Calculated properties

DFT-r2SCAN predicts that Zn2SiTe4 in I-4 has a net moment per formula unit of 0.00 μB. DFT-r2SCAN gives CaCu3Ga2Sb2O12 in Pn-3 a total spin moment of 3.0 μB/formula unit. DFT (LDA) gives LiCr2O4 in Fd-3m a total magnetic moment per formula unit of 5.00 μB. DFT-r2SCAN predicts that CuGaSi2As4 in I-42m has a magnetic moment of 0.00 μB per formula unit. DFT-HSE06 predicts that BaHgO2 in R-3m has a total magnetic moment per formula unit of 0.00 μB. DFT-HSE06 gives Ca5Ga2As6 in Pbam a total spin moment of 0.00 μB per formula unit. r2SCAN+rVV10 gives C4H10Cl2N2NiO2 in P21/c a magnetic moment of 2.00 μB per formula unit. DFT-r2SCAN gives Ti4MnRu3 in P4/mmm (remark: the magnetic order is undecided) a total magnetic moment per formula unit of 1.10 μB. DFT-HSE06 predicts that PtPdNi4 in F-43m (remark: doubtful) has a net moment of 3.47 μB/formula unit. r2SCANh gives In2V2O7 in C2/m a total magnetic moment of 2.00 μB per formula unit. r2SCAN+D3(BJ)-ATM gives ErPt2Si2 in I4/mmm (remark: other calculations of this phase find no net moment) a magnetic moment of 2.86 μB per formula unit. WC predicts that NbCo2Fe in P4/mmm (remark: not the ground state) has a total moment μ_tot of 5.05 μB per formula unit. r2SCAN+rVV10 predicts that BaNd2S4 in I-42d (remark: 4f moments left out) has a net moment per formula unit of 0.00 μB. DFT-r2SCAN predicts that LiAsF4 in C2 has a net moment per formula unit of 0.00 μB. r2SCAN+D4 predicts that NHCl4 in P2_1/m has a magnetic moment per formula unit of 0.00 μB. DFT-r2SCAN gives NaLaTi2O6 in R3 a magnetic moment of 0.00 μB/formula unit.